First-principles data

When orthorhombic Cs3Rb3O2Br2 [Fmmm, no. 69] is calculated with PBE, the volume of the unit cell is 1512 Å³ and the number of formula units Z is 4. When cubic calcium metagermanate perovskite is calculated with PET-MAD-S 1.6 (machine-learned potential), the volume of the unit cell is 52.17 Å³ and the number of formula units Z is 1.